First-principles data

crystal; space group; theory; energy relative to the CsCl-type phase [meV/atom]
VRu; Imma; RPA@r²SCAN; 51.10